Calculated properties

| Compound | Symmetry | Functional | Remark | Result |
|---|---|---|---|---|
| Ta₂Zr₂C₃Si | R3m, no. 160 | PBE | - | unit cell volume (hexagonal axes, 24 atoms) 326.5 Å³ |
| MnCo₄ | R3̄m, no. 166 | PBEsol | doubtful | unit cell volume (hexagonal axes) 152.6 Å³; number of formula units Z 3 |